We ran r²SCAN+D4 on PBr2Cl (P212121) and found that its enthalpy of formation is -0.55 eV/atom.